Simulation summary

We ran DFT-r2SCAN on the (010) surface of IrF4 [Fdd2] (ending in half a plane of F over half a plane of F and Ir) and found that its surface energy is 0.22 J/m^2.
We ran DFT-PBEsol on the (1 0 1) surface of tetragonal ZnCoS₂ [#115] (remark: may be polar) and found that its surface energy is 0.84 J/m^2.
When the (11-20) surface of LaIrSbO6 [P312] (5.3 Å film) is calculated with DFT-HSE06 (remark: doubtful: it includes the strain energy of another functional's geometry), the surface energy is 1.20 J/m^2.
We ran DFT-r2SCAN on the (0 0 1) surface of tetragonal Ba₂Al₇Si [#99] and found that its surface energy is 0.87 J/m^2.
When the (1 1 1) surface of orthorhombic SbP₂O₆ [#63] (terminated by half a plane of O over PO) is calculated with DFT-r2SCAN, the surface energy is 0.27 J/m^2.
When the (1 0 0) surface of monoclinic InGeS₃ [#12] (terminated by S over S and InGe) is calculated with r²SCAN+rVV10, the surface energy is 0.21 J/m^2.
We ran DFT-r2SCAN on the (201) surface of Ba2ZnGe2OS6 [P-421m] (ending in S over S, S and Ge) and found that its surface energy is 0.49 J/m^2.
We ran DFT-r2SCAN on the (1 1 0) surface of B20 RhSi and found that its surface energy is 1.63 J/m^2.
We ran r²SCAN+rVV10 on the (1 1 0) surface of cubic ZnRh₂Se₄ [#227] (remark: may be polar) and found that its surface energy is 1.05 J/m^2.
We ran r²SCAN+rVV10 on the (0001) surface of rhombohedral CaPbTe₂ [#166] and found that its surface energy is 0.52 J/m^2.
We ran r²SCAN+SOC on the (101̄0) surface of hexagonal BaCu₂Si [#194] (3.6 Å slab) and found that its surface energy is 1.15 J/m^2.
When the (01-13) surface of LaScCu2Si2 [P-3m1] is calculated with DFT-r2SCAN, the surface energy is 1.44 J/m^2.
When the (1 1 1) surface of Cr3Si-type Nb₃Os is calculated with DFT-PBEsol, the surface energy is 3.01 J/m^2.
We ran r²SCAN+U on the (011̄2) surface of rhombohedral NaBi₂FeO₆ [#146] (remark: may be polar) and found that its surface energy is 0.78 J/m^2.
When the (110) surface of CaMoO4 [C2/m] (ending in O over O and Ca) is calculated with DFT-r2SCAN, the surface energy is 0.27 J/m^2.
We ran DFT-r2SCAN on the (0 1 1) surface of orthorhombic GeB₃ [#74] (terminated by 2 B over GeB₃) and found that its surface energy is 2.54 J/m^2.
When the (0001) surface of hexagonal Hf₃Sn [#194] is calculated with DFT-r2SCAN, the surface energy is 1.56 J/m^2.
We ran r²SCAN+SOC on the (100) surface of BaAg4Sb2 [P42/mnm] (8.5 Å film) and found that its surface energy is 0.53 J/m^2.
We ran r²SCAN+rVV10 on the (1 1 1) surface of triclinic C₁₂H₂₄MgO₂ [#2] (terminated by H (out of H₆C₃) over H, H₂C (out of H₈C₅), H₆C₄ (out of H₈C₅), H, H₅C₃ (out of H₆C₃) and HO) and found that its surface energy is 0.38 J/m^2.
When the (110) surface of TlO(OH) [Pmn21] is calculated with DFT-r2SCAN, the surface energy is 0.71 J/m^2.
We ran DFT-HSE06 on the (101̄0) surface of hexagonal K₂HfH₆ [#189] (10.9 Å slab) and found that its surface energy is 0.40 J/m^2.
When the (210) surface of zinc-blende GeSi [F-43m] is calculated with r²SCAN+rVV10, the surface energy is 1.51 J/m^2.
When the (0 0 1) surface of tetragonal BaCu₂O₂ [#141] is calculated with DFT-r2SCAN, the surface energy is 0.77 J/m^2.
When the (0 1 0) surface of monoclinic MgPd₃P [#11] (3.9 Å slab) is calculated with DFT-PBEsol, the surface energy is 1.11 J/m^2.
We ran SCAN+rVV10 on the (0 0 1) surface of cubic PdBiAs [#198] (6.3 Å slab) (remark: doubtful: it includes the strain energy of another functional's geometry) and found that its surface energy is 0.76 J/m^2.
When the (011̄5) surface of rhombohedral GaAlO₃ [#155] is calculated with r²SCAN+rVV10, the surface energy is 2.15 J/m^2.
When the (0 1 0) surface of triclinic K₄ZnW₃O₁₂ [#2] is calculated with DFT-r2SCAN, the surface energy is 0.29 J/m^2.
When the (202̄1) surface of hexagonal LaPt₂Al₃ [#191] is calculated with DFT-r2SCAN, the surface energy is 1.41 J/m^2.
When the (1 0 1) surface of tetragonal CeRu₂Si₂ [#139] (terminated by half a plane of Ce over Ru) is calculated with DFT-r2SCAN, the surface energy is 2.26 J/m^2.
We ran DFT-r2SCAN on the (1 0 5) surface of tetragonal LaCoNiAs₂ [#119] and found that its surface energy is 0.94 J/m^2.
We ran r²SCAN+rVV10 on the (0 0 1) surface of tetragonal Hg₂AuInTe₄ [#121] and found that its surface energy is 0.24 J/m^2.
We ran DFT-HSE06 on the (101̄0) surface of trigonal ordered YPt₂In₀.₅Ga₀.₅ [#164] (11.5 Å slab) (remark: doubtful: it includes the strain energy of another functional's geometry) and found that its surface energy is 1.69 J/m^2.